Calculated properties

DFT (r2SCAN) gives Cs2CaTa2O7 (space group Fmm2) a unit cell volume of 772.8 Å³ and a number of formula units Z of 4.
MACE-MPA-0 (machine-learned potential) gives TiAu2 (space group I4/mmm) a unit-cell volume (Z = 2) of 103.3 Å³.
DFT (PBEsol) predicts that KLi2Sb (space group Pmmn) has a volume of the unit cell of 214.7 Å³, a number of atoms in the cell of 8 and a volume per atom of 26.84 Å³.
DFT (r2SCAN) predicts that Hf3Ru3Ge2Si (space group P-62m) has a cell volume V (Z = 1) of 143.0 Å³.
DFT (r2SCAN) predicts that ScB (space group R-3m) has a unit-cell volume (hexagonal axes, Z = 6) of 165.5 Å³ and a volume per atom of 13.79 Å³.
r²SCAN+D3(BJ) gives ZrClBr2 (space group Ama2) a volume of the conventional unit cell of 474.2 Å³ and a number of formula units Z of 4.
AM05 gives Na3Ag3Sb2 (space group R-3m) a unit cell volume (hexagonal axes) of 611.6 Å³ and a number of atoms in the cell of 24.
hybrid DFT (HSE06) gives Ag2CuSn (space group Pmmm) (remark: doubtful: it relaxed to a cell whose proportions differ from the given one's by over 8%) a unit cell volume of 71.05 Å³ and a number of atoms in the cell of 4.